First-principles data

* VCuZnAl (P4mm): DFT-r2SCAN average volume per atom 13 Å³/atom
* CuBe₂GaTe₄ (I4̄2m): r2SCAN+rVV10 second-order elastic constant C11 90.9 GPa, second-order elastic constant C12 43.5 GPa, second-order elastic constant C13 44.1 GPa, second-order elastic constant C33 91.5 GPa, second-order elastic constant C44 44.3 GPa, second-order elastic constant C66 43.7 GPa
* BeWO₄ (P2/c): DFT-r2SCAN bulk modulus B0 65 GPa
* Mg2FeAsO6 (R3): DFT-HSE06 theoretical bandgap energy 3.7 eV
* CsPO2N2H4 (P43212): DFT-r2SCAN (remark: signs depend on the cell's orientation) r41^el 0.00 pm/V
* CaPd4P3 (P4/mmm): DFT-r2SCAN average QTAIM charge of Ca 1.42 e, average QTAIM charge of Pd -0.12 e, average QTAIM charge of P -0.32 e
* NaCd₂MoF₈ (Cmmm): r2SCAN+U net magnetization 0.20 T
* Mg2HgZnS4 (I-42m): DFT-r2SCAN S c-axis RMS displacement at 298 K 0.105 angstrom, rms thermal displacement of S atoms normal to the c axis at 298 K 0.106 angstrom